r2SCAN meta-GGA predicts that Au12In3Ga [P4/mmm] has a states at the Fermi level of 0.32 per eV per atom.
r2SCAN meta-GGA gives Ti3NiZn2 [P4/mmm] a states at the Fermi level of 0.43 per eV per atom.
r²SCAN+U+rVV10 predicts that KHgMnBr6 [P-31c] has a states at the Fermi level of 0.65 per eV per atom.
r2SCAN meta-GGA predicts that Ti2CuN [Cmcm] has a states at the Fermi level of 0.45 per eV per atom.
r2SCAN meta-GGA gives Pd2Se [C2/c] a states at the Fermi level of 0.53 per eV per atom.
r2SCAN meta-GGA predicts that HfTi3Mn4 [P4/mmm] has a states at the Fermi level of 1.22 per eV per atom.
r2SCAN meta-GGA gives MnRuGe [P-62m] a states at the Fermi level of 0.32 per eV per atom.
r2SCAN meta-GGA predicts that VW4Mo [P-3m1] has a states at the Fermi level of 0.37 per eV per atom.